Calculated properties

We ran HSE06 on a native hafnium interstitial (Hf_i) in ordered Hf0.5Zr0.5O2 (Cmmm, No. 65) and found that its trap level Et − Ev (−/0) is 4.83 eV and its trap depth Ec − Et (−/0) is 0.48 eV.
When N3PTi4 (P63/mmc, No. 194) is calculated with r²SCAN, the real part of the relative permittivity at 633 nm is -16 and the imaginary part of the relative permittivity at 633 nm is 15.
We ran r²SCAN on Al3Ge4Sr2 (Cmce, No. 64) and found that its reflectance at 450 nm is 59 %, its reflectance at 550 nm is 61 %, its reflectance at 633 nm is 61 % and its reflectance at 650 nm is 60 %.
We ran a learned potential on amorphous Ga13Ge11Te76 and found that its density is 5.392 g/cm^3, its atomic number density is 28.479 atoms/nm³ and its average coordination is 2.683.
We ran HSE06+D3 on C5H10N2O7P2 (P-1, No. 2) (at 6 GPa) and found that its calculated minimum vertical band gap is 6.220 eV.
When a substitutional magnesium impurity at the copper site (MgCu) in CuSbSr (P63/mmc, No. 194) (in the growth that favours it most) is calculated with r2SCAN+rVV10 with HSE06 band edges, the E_form (EF at midgap) is 1.28 eV.
We ran r²SCAN on Ag2Ca2IrO6 (C2/m, No. 12) and found that its Vzz(Ag) is -21.4 ×10²¹ V/m², its Vzz(Ca) is 2.79 ×10²¹ V/m², its electric field gradient asymmetry η at the calcium nucleus is 0.06, its Ca NQCC (absolute value) is 2.75 MHz and its highest pure quadrupole resonance frequency of calcium is 0.590 MHz.
We ran r²SCAN on C3NbSiTa (P3m1, No. 156) (on the lattice of TaCrSiC3) and found that its lowest optical-branch frequency at the BZ center (negative for an imaginary mode) is 64.00 cm^-1.
We ran r²SCAN on triiron boride (Fe3B) (Cmcm, No. 63) and found that its elastic shear modulus is 109 GPa, its elastic modulus (E) is 279 GPa, its transverse contraction ratio is 0.28, its density is 7.46 g/cm^3, its K is 212 GPa and its Ranganathan–Ostoja-Starzewski anisotropy index is 0.50. In experiments on Fe3B (phase not stated), the density is 7.383 g/cm³ (X-ray). In experiments on Fe3B (amorphous), the Young's modulus is 185 GPa (at magnetic saturation) and the Poisson's ratio is 0.32 (293 K).
We ran r2SCAN+SOC on alpha-thallium(I) tellurite and found that its energy separation of the spin-split valence bands is 0.00 meV, its valence-band linear Rashba/Dresselhaus spin-splitting coefficient is 0.00 eV Å, its energy separation of the spin-split conduction bands is 0.00 meV and its spin-splitting parameter α of the conduction band is 0.00 eV Å.
We ran r2SCAN+rVV10 shifted to the HSE06 gap on Rb2PuI2Cl4 (C2/m) and found that its refractive index extrapolated to infinite wavelength is 1.87, its clamped-ion dielectric permittivity ε(∞) is 3.50, its refractive index at 589 nm is 2.06, its birefringence in the long-wavelength limit is 0.153, its birefringence (λ = 589 nm) is 0.316 and its direct-transition absorption onset at α = 1 × 10⁴ cm⁻¹ is 2.06 eV.
We ran r2SCAN+rVV10 on Br2I2LaSr (C2/c, No. 15) and found that its V/N is 34.9 Å³/atom.
When melt-quenched amorphous Si44Te56 is calculated with r2SCAN+rVV10 (remark: a learned potential made the glass), the density is 4.153 g/cm^3, the elastic modulus (E) is 23.368 GPa, the mean coordination number ⟨r⟩ is 2.890, the mean bond length is 2.499 Å and the ΔE_form is 0.044 eV/atom.
We ran r²SCAN on Nb3Mo2Ru (P4/mmm) and found that its absorptive part of the interband relative permittivity at 0.5 eV is 46, its absorptive part of the interband relative permittivity at 0.75 eV is 49, its absorptive part of the interband relative permittivity at 1 eV is 47, its absorptive part of the interband relative permittivity at 1.25 eV is 43, its absorptive part of the interband relative permittivity at 1.5 eV is 55 and its absorptive part of the interband relative permittivity at 2 eV is 35.
We ran r2SCAN shifted to the HSE06 gap on PtGaTaO6 (P42nm) and found that its refractive index for 589 nm light polarised normal to the c axis is 2.36 and its refractive index nc at 589 nm is 2.52.
When Co5MgO28P8 (P-1, No. 2) is calculated with r2SCAN+U, the Vzz(Mg) is -3.23 ×10²¹ V/m², the electric field gradient asymmetry η at the magnesium nucleus is 0.68, the Mg NQCC (absolute value) is 15.5 MHz and the highest pure quadrupole resonance frequency of magnesium is 4.34 MHz.